- 2H-WS2 (P63/mmc), Cl on S's site next to Mo on W's site: r2SCAN lowest total energy found for defects 3.96 Å apart minus that of the nearest pair in the +1 charge state 0.05 eV, lowest total energy found for defects 4.6 Å apart minus that of the nearest pair in the +1 charge state 0.06 eV, lowest total energy found for defects 5.06 Å apart minus that of the nearest pair in the +1 charge state 0.06 eV
- PuBr3 (C2/m): r2SCAN+rVV10 distance to the convex hull 0.0 meV per atom, cohesive energy 3.97 eV per atom, density 6.80 g/cm³, formation energy with SOC -1.907 eV per atom [observed: PuBr3 (Cmcm): formation enthalpy -2.029 eV/atom (298 K); PuBr3 (orthorhombic, Cmcm): density 6.69 g/cm³ (293 K)]
- Cu4Al (P213), -1% biaxial strain in the (110) plane: PET-OMAD-S (machine-learned potential) energy difference ΔE with respect to the unstrained lattice 1.669 meV per atom, mean in-plane stress σ∥ (positive = tensile) -2.191 GPa
- monoclinic IrZn4 (C2/c), spin-unpolarized: r2SCAN cell volume per atom 14 Å³/atom
- YTi4N5 (Immm), (010) surface: r2SCAN work function Φ 2.5 eV
- hexagonal YMgIr (P-62m): r2SCAN net magnetization 0.0 Bohr magnetons per atom
- NbWS3Se, Se_{S}^{0} center (site 2 of 3) in a sheet, 36-atom cell, μi = μi(pure element): r2SCAN defect formation enthalpy ΔHf 0.4 eV
- orthorhombic V3Mn6AlGa2 (Immm): LDA (remark: doubtful) net magnetization 0.5 Bohr magnetons per atom
- tetragonal Mg6RhAg (I4/mmm): r2SCAN per-atom electron population of the occupied Rh(4d) states 9.0, centre of gravity of the occupied Rh 4d states with respect to the Fermi energy -2.02 eV, per-atom electron population of the occupied Ag(4d) states 9.9, centre of gravity of the occupied Ag 4d states with respect to the Fermi energy -5.62 eV
- monoclinic YAlSe3 (Pm): r2SCAN+rVV10 density 4.22 g/cm³, energy relative to the most stable decomposition products 25 meV per atom, cohesive energy 4.81 eV per atom
- tetragonal Ti3W2Zn (P4/mmm): PET-OMat-S (machine-learned potential) cell volume per atom 16 Å³/atom
- Zn3InGaSe6 (R3): HSE06 cell volume per atom 25 Å³/atom
- tetragonal WSi2 (I4/mmm): r2SCAN0 lattice parameter a 3.193 angstrom, cell length c 7.764 angstrom [observed: a = 3.211 Å (tetragonal)]
- trigonal Ni3In2 (P-3m1), cell parameters taken from Ag3In2: PBEsol electronic DOS in a window of about ±0.2 eV centered on the Fermi energy 1.184 states/eV per atom, degree of spin polarisation around EF -19.90 %, max. atomic spin moment ms 0.214 Bohr magnetons
- tetragonal Ca2MgBiN (P4/mmm): r2SCAN Ca-3d N(EF) per eV per Ca atom 0.006, Bi-6s N(EF) per eV per Bi atom 0.002, Bi-6p N(EF) per eV per Bi atom 0.039, N-2p N(EF) per eV per N atom 0.006
- non-crystalline Si0.378C0.622:H (18 at.% H, ρ = 2.512 g/cm³): r2SCAN+rVV10 (remark: a learned potential made the glass; this method failed its lab check; its conductivities tend to be low) κAF at 300 K 1.08 W/m-K, thermal diffusivity at 300 K 0.542 mm²/s
- AgCuAl2Te4 (I-4): r2SCAN+rVV10 and r2SCAN elastic stiffness C16 0.1 GPa
- Gd2Pt (Pnma): r2SCAN N(EF) with SOC 0.81 per eV per atom
- amorphous Ge5Te63Se32: r2SCAN+rVV10 (remark: a learned potential made the glass) density 5.323 g/cm³, Young's modulus 17.6 GPa, CN_avg 2.23, average nearest-neighbor bond length 2.660 angstrom, energy of formation ΔEf 0.0657 eV per atom
- tetragonal Mg4AuSn (I422): HSE06 lowest zone-center optical phonon frequency (negative if imaginary) 64.08 1/cm
- Ti3Fe2Pd, (110) film, thickness t ≈ 8 Å (ordered-cell indices): HSE06 work function Φ 4.4 eV
- Nb3Al2C (P4132): r2SCAN average linear thermal expansion coefficient at 300 K 6.3 ×10⁻⁶ K⁻¹, average linear CTE (300–1000 K) 7.2 ×10⁻⁶ K⁻¹, mean linear CTE at 300 K (full QHA) 6.5 ×10⁻⁶ K⁻¹, electronic part of the thermal expansion 0.1 ×10⁻⁶ K⁻¹, average Gruneisen parameter at 300 K 1.57, (∂P/∂T)_V at 300 K 3.7 MPa/K
- orthorhombic AgHI2 (Pccm): HSE06 calculated E_gap 3.6 eV
- MnSb4SeS6 (C2/m): r2SCAN+rVV10 shifted to the HSE06 gap long-wavelength refractive index 3.81, electronic contribution to the dielectric constant 14.5, real refractive index (589 nm) 4.13, Δn (long-wavelength limit) 1.016, Δn at 589 nm 0.753, direct absorption onset at α = 1 μm⁻¹ 1.15 eV
- beta-Si3N4, P_{Si}-Si_{N} associate: HSE06 (remark: some electrons of P_Si–Si_N(-4) may be the host's own; P_Si–Si_N(-4) may not be converged; P_Si–Si_N can rearrange into a lower defect; the host may rearrange around P_Si–Si_N(-4); shallow levels aren't counted) lowest stable net charge -4 e
- NZP-type BaZr4(PO4)6, V_{O} center, Wyck. 18f, x/a = -0.02, y/b = 0.18, z/c = 0.8: r2SCAN with HSE06 band edges zero-phonon line for electron capture in charge state +2 3.51 eV, classical nonradiative multiphonon (NMP) barrier for electron capture in charge state +2 0.03 eV
- orthorhombic SnTeO4 (Pnc2): r2SCAN (remark: has imaginary modes; without LO-TO splitting) highest phonon wavenumber at q = 0 (without LO–TO splitting) 673 1/cm
- tetragonal ordered Na0.8Li0.2Bi (P4/mmm): r2SCAN+rVV10 abs. cross section per particle volume (small sphere in water, 400–700 nm) 9.6 μm²/μm³, abs. cross section per particle volume (small sphere in water, 700–1350 nm) 6.6 μm²/μm³
- I41/amd ScPO4(110) on Pm-3m BaSnO3(100): r2SCAN+rVV10 with HSE06 band edges band offset VBM(ScPO4) − VBM(BaSnO3) -0.92 eV, band offset CBM(ScPO4) − CBM(BaSnO3) 3.21 eV
- tetragonal Ti8FeAu3 (P4/mmm): r2SCAN bare Drude plasma energy 3.16 eV, smallest principal Drude plasma energy ħω_p 2.11 eV, lowest bulk plasmon energy 13.11 eV, solar absorptance at zero transmittance 40 %, visible transmittance T_vis at a film thickness of 10 nm 16 %, hyperbolic window width 0.00 eV
- orthorhombic BiSbSe3 (Pnma), carriers: electrons: a thermal average over PBEsol's bands (fitted to HSE06's, with spin-orbit coupling) m*_cond (electrons) 0.55 m_e
- rhombohedral MgB2SiO6 (R-3): PBEsol (remark: without LO-TO splitting) highest phonon wavenumber at q = 0 (without LO–TO splitting) 1250 1/cm